First-principles data

At the HSE06 level, LiNbCu4 (F-43m) shows a volume of the conventional unit cell (Z = 4) of 322.2 Å³.
According to PBEsol, HfBa2OS3 (Immm) has a cell volume of 328.6 Å³, a number of atoms in the cell of 14 and a volume per atom of 23.47 Å³.
According to r2SCAN, Cs3HF2 (P-3m1) has a unit cell volume (6 atoms) of 171.5 Å³.
At the r2SCAN level, Ga7Ag2La3 (R-3m) shows a volume of the unit cell (hexagonal axes, 36 atoms) of 744.5 Å³ and a volume per atom of 20.68 Å³.
According to r2SCAN+rVV10, CoPd3 (Pm-3m) has a conventional cell volume of 56.20 Å³ and a number of atoms in the cell of 4.
According to r2SCAN, LaPtSi (I41md) has a unit-cell volume of 266.6 Å³ and a number of formula units Z of 4.
At the PBEsol level, TaSbO5 (I4mm) shows a volume of the unit cell (Z = 2) of 259.6 Å³.
According to GFN1-xTB (tight binding), ordered In0.4Al0.6P (I-4m2) has a volume of the unit cell of 467.7 Å³, a number of atoms in the cell of 20 and a volume per atom of 23.38 Å³.
According to PBEsol, Al4SrS7 (C2/c) has a cell volume (Z = 4) of 1147 Å³.
According to r2SCAN+D4, ordered PBr3.5Cl5.5 (P1) has a unit-cell volume (20 atoms) of 654.4 Å³ and a volume per atom of 32.72 Å³.
At the MACE-MPA-0 (machine-learned potential) level, Ga5P2As3 (Cm) shows a volume of the unit cell of 449.5 Å³ and a number of formula units Z of 2.
According to revPBE, NaLaHf2O6 (Cmmm) has a unit cell volume (Z = 2) of 278.5 Å³.